Simulation summary

formula; space group; theory; states at the Fermi level [per eV per atom]
hafnium zirconium tin nitride Hf2ZrSnN; Cmcm; r2SCAN meta-GGA; 0.46